r2SCAN+rVV10 with HSE06 band edges predicts that a substitutional Sb impurity at the Sn site in triclinic CaSn2F6 (P-1, #2) (2i, frac. coords. 0.49 0.24 0.13, growth conditions minimizing the defect's E_form) (remark: further charges may be stable) has a formation energy with Fermi level at valence band top (charge +1) of -1.61 eV, a formation energy with Fermi level at valence band top (charge 0) of 1.53 eV, a formation energy with Fermi level at valence band top (charge -1) of 4.58 eV, a formation energy with Fermi level at valence band top (charge -2) of 7.73 eV and a formation energy with Fermi level at valence band top (charge -3) of 10.79 eV.
r2SCAN with HSE06 band edges predicts that a substitutional Mg impurity at the La site in hexagonal La3CuSiS7 (P63, #173) (at the defect's most favorable μ limit) (remark: further charges may be stable) has a formation energy with Fermi level at valence band top (charge +1) of 1.49 eV, a formation energy with Fermi level at valence band top (charge 0) of 1.70 eV and a formation energy with Fermi level at valence band top (charge -1) of 2.31 eV.
r2SCAN+rVV10 with HSE06 band edges gives a Mg vacancy defect in monoclinic Mg3TeSe2 (Cc, #9) (Wyckoff position 4a at (0.03, 0.41, 0.02), chemical potentials most favourable to the defect) a formation energy with Fermi level at valence band top (charge +4) of 2.14 eV, a formation energy with Fermi level at valence band top (charge +3) of 1.43 eV, a formation energy with Fermi level at valence band top (charge +2) of 1.29 eV, a formation energy with Fermi level at valence band top (charge +1) of 2.14 eV, a formation energy with Fermi level at valence band top (charge 0) of 2.66 eV and a formation energy with Fermi level at valence band top (charge -1) of 3.74 eV.
r2SCAN+rVV10 with HSE06 band edges gives a Te vacancy defect in monoclinic Nb2SiTe4 (P21/c, #14) (4e site, x = 0.38, y = 0.52, z = 0.62, in the growth limit that most favours the defect) a formation energy with Fermi level at valence band top (charge 0) of 2.30 eV and a formation energy with Fermi level at valence band top (charge -1) of 2.73 eV.